Within r2SCAN+rVV10, monoclinic Tl2InUS4 (P2/m) is found to have an average Bader volume of Tl of 29.8 Å3, an average Bader volume of In of 16.6 Å3, an average Bader volume of U of 20.7 Å3 and an average Bader volume of S of 27.3 Å3.

tetragonal Cs2CuCdBr6 (I4/mmm) was studied in r2SCAN+rVV10, where its electron DOS effective mass equals 6.1 m₀, its effective conduction band density of states (300 K) equals 3.8e+20 per cm³, its energy distance to the next-lowest conduction band with the same spin orientation equals 2.01 eV, its valence-band hole effective mass equals 0.99 m₀, its valence-band density-of-states effective mass equals 1.4 m₀ and its effective valence band density of states (300 K) equals 4e+19 per cm³.

orthorhombic YZrSi2 (Pmc2_1) was studied in r²SCAN, where its shortest Si–Si distance equals 2.45 Å, its NN Zr–Si separation equals 2.82 Å and its NN Y–Si separation equals 2.85 Å.

amorphous Al73Hf27 oxynitride with 17% N was studied in r2SCAN+rVV10 (remark: a learned potential made the glass), where its specific heat capacity in the harmonic approximation at 500 K equals 0.581 J g⁻¹ K⁻¹ and its specific heat capacity in the harmonic approximation at 600 K equals 0.609 J g⁻¹ K⁻¹.

orthorhombic FrRb4H5 (Immm) was studied in DD-RSH-CAM, where its calculated largest energy gap near the Fermi level equals 5.345 eV and its calculated electronic gap between occupied and empty levels equals 5.345 eV.

Ga on Si's site next to Te on Si's site in diamond cubic Si (Fd-3m) was studied in r²SCAN, where its minimum energy found with respect to the nearest pair for charge +1 and defect–defect distance 3.85 Å equals 0.63 eV, its minimum energy found with respect to the nearest pair for charge +1 and defect–defect distance 4.52 Å equals 0.72 eV and its minimum energy found with respect to the nearest pair for charge +1 and defect–defect distance 5.45 Å equals 0.80 eV.

Within r2SCAN+rVV10 with HSE06 band edges, Im-3m Mo(100) on Fm-3m SrTe(100) (remark: this method failed a lab check: a barrier's change between two metals on one substrate) is found to have a Schottky barrier Φn of 0.272 eV and a Schottky barrier Φp of 1.93 eV.

tetragonal ZnGa2GeN4 (P-42m) was studied in r2SCAN, from the elastic constants, where its polycrystalline longitudinal sound velocity equals 7.44 km/s, its polycrystalline transverse sound velocity equals 4.21 km/s and its elastic Debye temperature equals 612 K.

monoclinic Ta4Ru5Rh (C2/m) was studied in r²SCAN, where its orbital-resolved DOS at EF for Ta 5d (eV⁻¹ per Ta atom) equals 0.26, its orbital-resolved DOS at EF for Ru 4d (eV⁻¹ per Ru atom) equals 0.50 and its orbital-resolved DOS at EF for Rh 4d (eV⁻¹ per Rh atom) equals 0.39.

Within r2SCAN+rVV10, triclinic C12H8CuN5S2 (P-1) is found to have a single-crystal elastic constant C44 of 9.8 GPa, a single-crystal elastic constant C55 of 4.8 GPa, a single-crystal elastic constant C66 of 2.9 GPa, a single-crystal elastic constant C14 of 2.2 GPa, a single-crystal elastic constant C15 of -0.1 GPa and a single-crystal elastic constant C16 of -1.5 GPa.

Within r2SCAN+rVV10, monoclinic Y4Bi3Sb (P2/c) is found to have a volume of 30.7 A^3/atom.

The silver interstitial in cubic In7AlSb8 (F-43m) was studied in a hydrogen-like model (on r2SCAN+rVV10's band mass) (remark: a hydrogen-like estimate), where its donor ionization energy ΔED from the conduction band edge equals 0.00 eV and its depth ΔE of the deepest defect level from the closer of Ec and Ev equals 0.00 eV.

tetragonal BaMgAu (P4/nmm) was studied in HSE (remark: doubtful: it includes the strain energy of another functional's geometry), where its E_f equals -0.53 eV atom⁻¹.

La2GeO4(CO3) (P-1) was studied in r²SCAN, where its single-crystal elastic constant C24 equals 5.8 GPa, its single-crystal elastic constant C25 equals -8.8 GPa, its single-crystal elastic constant C26 equals 10.9 GPa, its single-crystal elastic constant C34 equals 16.9 GPa, its single-crystal elastic constant C35 equals -4.6 GPa and its single-crystal elastic constant C36 equals 2.0 GPa.

Ca5NbN5 (Cm) was studied in r²SCAN, where its average Bader volume of Ca equals 13.5 Å3, its average Bader volume of Nb equals 12.6 Å3 and its average Bader volume of N equals 19.9 Å3.

Within r²SCAN, tetragonal Fe2Sb (P4/nmm) is found to have a net spin moment of 0.00 μB/atom.

monoclinic Mg2Sc2MoWO8 (C2/m) (uniaxial [010] strain of +1.5%, laterally clamped) was studied in PET-OMat-S (machine-learned potential) (remark: not the ground state; doubtful: it relaxed to a cell whose proportions differ from the given one's by over 8%), where its lowest optical phonon frequency at Γ (imaginary shown as negative) equals 121.3 1/cm.

monoclinic Li3TlU2Se6 (C2/m) was studied in r2SCAN+rVV10, where its spontaneous magnetization equals 0.15 T.

monoclinic Ca2LaTaO6 (Pc) was studied in r²SCAN, where its E_above_hull equals 0.0 meV/atom, its cohesive energy Ec equals 6.76 eV atom⁻¹, its ρ equals 6.04 g/cc and its formation energy per atom including spin-orbit coupling equals -3.446 eV atom⁻¹.

Within r²SCAN, the (100) surface of Gd2Ru2O7 (Fd-3m) (ending in half a plane of Gd2Ru2 over O, from the bulk band edges) is found to have a surface electron affinity (EA) of 3.20 eV.

Within r²SCAN, hexagonal LaAgIn (P-6m2) is found to have a calculated bandgap energy of 0.00 eV.

tetragonal Sc2MgIr5B2 (P4/mbm) was studied in r²SCAN, where its CIE 1976 lightness equals 77, its CIE a* equals -2, its b* (CIELAB color) equals 3 and its C* equals 4.

Within PET-OMat-S (machine-learned potential), rhombohedral Hg2Cd3S5 (R3m) (constrained to the Hg2Zn3S5 lattice) is found to have a lowest optical phonon frequency at Γ (imaginary shown as negative) of 11.02 1/cm.

Within r²SCAN, SrRuO3 (C2/c) is found to have an orbital-resolved DOS at EF for Sr 4d (eV⁻¹ per Sr atom) of 0.052, an orbital-resolved DOS at EF for Ru 4d (eV⁻¹ per Ru atom) of 1.07 and an orbital-resolved DOS at EF for O 2p (eV⁻¹ per O atom) of 0.16.